DFT results

compound	space group	system	functional	migration barrier via the ion's own sites only [eV]
MgZn3O4	Pmn21	Mg migration by the vacancy mechanism, charge: 2, path: the easiest	HSE06 on a learned potential's paths	2.89